We ran r2SCAN+rVV10 on Bi2CaMg2 [P-3m1] and found that its Cv (T = 50 K) is 49.5 J/(mol K), its Cv (T = 100 K) is 88.0 J/(mol K), its Cv (T = 200 K) is 112.5 J/(mol K), its Cv (T = 298 K) is 119.0 J/(mol K), its Cv (T = 600 K) is 123.5 J/(mol K) and its Cv (T = 1000 K) is 124.0 J/(mol K).

We ran PBEsol+DMFT on Al4FeLa [Pmma] and found that its electronic heat capacity coefficient is 9.138 mJ/(mol K²).

When amorphous Hf0.69Sc0.16Ti0.15O1.92 is calculated with r2SCAN+rVV10 (remark: a learned potential made the glass), the phonon contribution to the entropy at 300 K is 2.35 k_B per atom and the phonon zero-point energy is 69.1 meV atom⁻¹.

When AgGe3La2Pd4 [P-4m2] is calculated with r2SCAN, the energy above hull (E_hull) is 33 meV atom⁻¹, the cohesive energy is 4.66 eV/atom, the D(EF) is 0.58 per eV per atom, the bare linear specific-heat coefficient γb is 13.7 mJ/(mol K²) and the mass per unit volume is 8.62 g cm⁻³.

We ran r2SCAN+rVV10 on La6BiSe5 [C2/m] and found that its energy above hull (E_hull) is 19 meV atom⁻¹, its cohesive energy is 5.55 eV/atom, its D(EF) is 0.52 per eV per atom, its bare linear specific-heat coefficient γb is 14.6 mJ/(mol K²), its mass per unit volume is 6.75 g cm⁻³ and its SOC-corrected formation energy is -2.092 eV/atom.

We ran PBEsol+DMFT on Bi2CuO4 [I4/mmm] and found that its electronic heat capacity coefficient is 4.795 mJ/(mol K²).

We ran r2SCAN on Co3InLa3 [Cmcm] and found that its energy above hull (E_hull) is 142 meV atom⁻¹, its cohesive energy is 4.15 eV/atom, its D(EF) is 0.73 per eV per atom, its bare linear specific-heat coefficient γb is 12.11 mJ/(mol K²) and its mass per unit volume is 7.26 g cm⁻³.

We ran PET-OMAD-S (machine-learned potential) on ordered In0.5Ga0.5Sb [P3m1] and found that its S(298.15 K) is 85.20 J/(mol K).